Crystal, Symmetry, Case, Method, Remark, Result
Ge3Bi2Te6, R3m, -, rev-vdW-DF2, -, average DOS within approximately ±0.4 eV of the Fermi level 0.228 states/eV per atom
MgBe3S2Te2, R3m, -, PET-OMAD-S (machine-learned potential), -, compression modulus 59 GPa
Co4SnSe8, F-43m, -, r²SCAN, signs depend on the cell's orientation, piezoelectric charge constant (d14) 1.2 pC/N
InGa3N4, P3m1, "nitrogen-on-gallium antisite defect, 1b position, fractional coordinates 1/3, 2/3, 0.74", HSE, further charges may be stable, charge-state transition level (+2/+1) referenced to the VBM 1.11 eV; charge-state transition level (+2/+1) under the CBM 0.75 eV; charge-state transition level (+1/0) referenced to the VBM 1.18 eV; charge-state transition level (+1/0) under the CBM 0.68 eV
zinc-blende SiGe, F-43m, "pair made of phosphorus at the germanium position and a vacancy on the germanium sublattice, alloy in an ordered configuration", HSE, P_Ge–v_Ge(-1) can rearrange into a lower defect; the host may rearrange around P_Ge–v_Ge(-1); P_Ge–v_Ge can rearrange into a lower defect; v_Ge(-3) can rearrange into a lower defect, E_bind (positive = bound) for Fermi level at the conduction band minimum 1.06 eV
CuCoF4, I4/mcm, -, r²SCAN+U shifted to the HSE06 gap, -, long-wavelength index of refraction 1.57; optical permittivity ε_opt 2.47; refractive index at a wavelength of 589 nm 1.58; static electronic birefringence 0.029; 589 nm birefringence 0.032; Vd 71
Zr2Al2O7 glass, -, "titanium at the zirconium position, ⟨…⟩ over sites", HSE, this method missed its lab check; a learned potential made the glass, vertical (Franck–Condon) 0 → -1 transition level above the VBM 4.74 eV; vertical CTL (0 → -1) depth from the CBM 0.53 eV; vertical (Franck–Condon) -1 → 0 transition level above the VBM 2.41 eV; vertical CTL (-1 → 0) depth from the CBM 2.86 eV
Ba6Rh2Pd, P-31m, -, r²SCAN, -, ⟨q_Bader⟩(Ba) 0.90 e; ⟨q_Bader⟩(Rh) -1.83 e; ⟨q_Bader⟩(Pd) -1.64 e